Simulation summary

Calculations on Al2SeS [P-6m2, #187] with PBE+D3(BJ) yield a volume of the conventional unit cell of 183.1 Å³ and a number of formula units Z of 2.